UScPo3 (Cmcm); r²SCAN+rVV10; μ_0M_s 0.21 T; spin polarization at the Fermi level 73 %
KErTe<sub>2</sub> (R-3m, no. 166); r²SCAN+rVV10 (remark: 4f levels left out); energy above the hull (EAH) 0.0 meV per atom; density 5.60 g/cm³; ΔE<sub>f</sub> with SOC -1.623 eV/atom
RbLa<sub>2</sub>Cl<sub>6</sub> (C2/c, no. 15); HSE; calculated energy band gap 0.00 eV
Sr<sub>6</sub>HfO<sub>8</sub> (Fm-3m, no. 225), electron transport; HSE06 + SOC; Seebeck coefficient at 600 K and a carrier concentration of 1e+18 cm⁻³ -496 μV/K; Seebeck coefficient at 600 K and a carrier concentration of 1e+19 cm⁻³ -300 μV/K; Seebeck coefficient at 600 K and a carrier concentration of 1e+20 cm⁻³ -133 μV/K; Seebeck coefficient at 600 K and a carrier concentration of 1e+21 cm⁻³ -82 μV/K
HoAl<sub>3</sub>(02-27) surface (R-3m, no. 166); r²SCAN; E<sub>surf</sub> 1.35 J/m²
ScSb<sub>3</sub>Te<sub>6</sub> (R-3m, no. 166), XPS Sb 3d5/2 signal; HSE; VBM-referenced binding energy (BE) 525.80 eV
YNiF6 (P-1); r²SCAN+U; elastic modulus c<sub>24</sub> 12.7 GPa; elastic modulus c<sub>25</sub> 10.3 GPa; elastic modulus c<sub>26</sub> -4.0 GPa; elastic modulus c<sub>34</sub> -4.6 GPa; elastic modulus c<sub>35</sub> -1.2 GPa; elastic modulus c<sub>36</sub> -6.3 GPa
ZrSi2Ge (I4/mmm); GGA-PBEsol; frequency of the lowest Γ-point optical mode (negative values denote imaginary frequencies) 87.24 cm⁻¹
LiCrSnS<sub>4</sub> (Imma, no. 74), at 600 K; r²SCAN; cutoff frequency for 50% of the phonon heat transport in 100 nm grains 64 cm⁻¹; cutoff frequency for 90% of the phonon heat transport in 100 nm grains 208 cm⁻¹
Pt2NiAl4 (R-3m), (10-10) surface, 6.0 Å film; GGA-PBEsol; D(E) averaged from about 0.2 eV below to about 0.2 eV above E<sub>F</sub> 0.428 states/eV per atom
Pm-3m LuMg(111) on P21/c La2Si2O7(001), fit 2; r²SCAN+rVV10; minimum distance across the interface d<sub>min</sub> 2.15 Å; interface dipole potential 0.946 eV
TlAgIrF<sub>6</sub> (C2, no. 5); r²SCAN shifted to the HSE06 gap; n<sub>∞</sub> 1.73; clamped-ion dielectric permittivity ε(∞) 3.00; n at 589 nm 2.07; Δn (long-wavelength limit) 0.129; Δn(589 nm) 0.702; photon energy at which the direct absorption coefficient reaches 1 μm⁻¹ 2.04 eV
NaLiPo (Pnma); HSE; calculated energy band gap 1.95 eV
Au<sub>6</sub>Ag<sub>5</sub> (Immm, no. 71); GGA-PBEsol; heat of formation 0.00 eV/atom
NiAsO3 (P-31m), (10-10) surface; HSE06, as a correction to r²SCAN+U+rVV10; surface IP_HSE06 6.98 eV; surface electron affinity χ calculated with HSE06 3.52 eV
GdPd2In (Fm-3m), +1% biaxial strain in the (001) plane; PBEsol+U+SOC; calculated energy band gap 0.00 eV
ZnCd3Hg2Se4Te2 (Cm); GGA-PBEsol; highest Gamma-point phonon wavenumber of the calculated cell 182.9 cm⁻¹; mixing energy relative to Cd<sub>2</sub>HgSe<sub>2</sub>Te and Zn<sub>2</sub>HgSe<sub>2</sub>Te in the P3m1 structure 6.505 meV per atom
AuInS (P2<sub>1</sub>/c, no. 14), at 600 K; r²SCAN; phononic part of the thermal conductivity for heat flow along the crystallographic a axis 4.6 W/(m·K); LTC along the b-axis 4.1 W/(m·K); κ<sub>ph</sub> ∥ c 2.0 W/(m·K)
Sc<sub>3</sub>MgPtP<sub>5</sub> (Cmcm, no. 63); r²SCAN+rVV10; heat of formation -1.26 eV/atom
Zn<sub>3</sub>ScGaO<sub>6</sub> (R3m, no. 160), at 600 K; r²SCAN; cubic anharmonic force as a percentage of the harmonic force at classical thermal displacements 26; % of heat-carrying phonon scattering from 4ph processes 14; percentage of lattice thermal conductivity from wave-like tunnelling 5
Li<sub>2</sub>Fe(SO<sub>4</sub>)<sub>2</sub> (P2<sub>1</sub>/c, no. 14); r²SCAN+U; heat of formation -1.90 eV/atom
Pd<sub>3</sub>NiAu<sub>2</sub> (P4/mmm, no. 123); PBEsol+DMFT; maximum long-time d-shell magnetic moment in the paramagnetic phase 0.828 Bohr magnetons; max. instantaneous d moment 1.050 Bohr magnetons
Mg<sub>8</sub>Pt<sub>2</sub>Zn (Immm, no. 71); r²SCAN; ρλ along the worst axis 17.5 ×10⁻¹⁶ Ω m²
C<sub>13</sub>H<sub>11</sub>Cl<sub>3</sub>O<sub>2</sub>S<sub>4</sub>Zn (P-1, no. 2); r²SCAN+rVV10; energy above the hull (EAH) 246 meV per atom; cohesive energy of the solid 4.58 eV/atom; density 1.85 g/cm³